DFT results

compound, symmetry, theory, result
orthorhombic Ag-Au-Pb compound AgAu2Pb, Cmc21, MACE-MPA-0 (machine-learned potential), volume per atom 22 Å³/atom
rhombohedral LaPd4CuSb2 (lanthanum palladium copper antimonide), R-3m, DFT-r2SCAN, La 5d projected DOS at the Fermi level (states/eV per La atom) 0.63; La 4f projected DOS at the Fermi level (states/eV per La atom) 0.089; Pd 4d projected DOS at the Fermi level (states/eV per Pd atom) 0.32; Cu 3d projected DOS at the Fermi level (states/eV per Cu atom) 0.18; Sb 5s projected DOS at the Fermi level (states/eV per Sb atom) 0.044; Sb 5p projected DOS at the Fermi level (states/eV per Sb atom) 0.57